BaMg2Bi2 [I4/mmm]
functional: HSE06
calculated minimum direct band gap: 0.85 eV
calculated E_gap with SO coupling: 0.12 eV
calculated lowest direct energy gap with spin–orbit effects: 0.41 eV

Ba₂MnO₆Pd [No. 166]
functional: HSE06
calculated minimum direct band gap: 1.73 eV

K₄P₂Se₆·4H₂O [No. 64]
functional: HSE06
calculated minimum direct band gap: 3.04 eV
calculated E_gap with SO coupling: 2.96 eV

siderite (FeCO3) [R-3c]
functional: PBE
calculated minimum direct band gap: 0.36 eV

F₆MnSn₂ [No. 164]
functional: HSE06
calculated minimum direct band gap: 4.13 eV
calculated E_gap with SO coupling: 3.81 eV

MgP4Te [Pc]
functional: HSE06
calculated minimum direct band gap: 0.78 eV
calculated E_gap with SO coupling: 0.78 eV

As₈BeCd₂Zn [No. 1]
functional: HSE06
calculated minimum direct band gap: 1.55 eV

P₁₀Zn₇ [No. 43]
functional: HSE06
calculated minimum direct band gap: 2.30 eV
calculated E_gap with SO coupling: 2.11 eV

ClNa₃O₆ [No. 111]
functional: HSE06
calculated minimum direct band gap: 3.20 eV

C₂CaO₆Tl₂ [No. 166]
functional: HSE06
calculated minimum direct band gap: 4.93 eV
calculated E_gap with SO coupling: 4.70 eV
calculated lowest direct energy gap with spin–orbit effects: 4.70 eV

KRu(PO4)2 [P-1]
functional: HSE06
calculated minimum direct band gap: 2.17 eV

SrAs [Immm]
functional: HSE06
calculated minimum direct band gap: 1.18 eV
calculated E_gap with SO coupling: 0.39 eV